Computed values

compound; symmetry; case; functional; mh* (harmonic average over directions) [m_e]
KTlCa₂Br₆; R3; on the lattice of KTlPb2Br6; AM05; 3.172